1. GaAlO3 (R3c): PBE+D3 cell volume (hexagonal axes, 30 atoms) 278.7 Å³, volume per atom 9.289 Å³
2. W2TiC3 (I4/mmm): vdW-DF2 cell volume 132.5 Å³, number of formula units Z 2
3. perovskite YGaO3 (Pnma): r2SCAN cell volume (20 atoms) 220.5 Å³
4. Ti2TaMo (Immm): r2SCAN cell volume 134.0 Å³, number of atoms in the cell 8
5. CsRbLi2Te2 (P4mm): r2SCAN cell volume 206.6 Å³, number of formula units Z 1
6. ZnCdSe2 (P-4m2): PBE+D3(BJ) cell volume 92.18 Å³, number of formula units Z 1
7. Ca2BN2H (R-3m): r2SCAN cell volume (hexagonal axes) 281.7 Å³, number of formula units Z 3, volume per atom 15.65 Å³
8. LiCuO (I4/mmm): PET-OMAD-S (machine-learned potential) cell volume (24 atoms) 267.4 Å³, volume per atom 11.14 Å³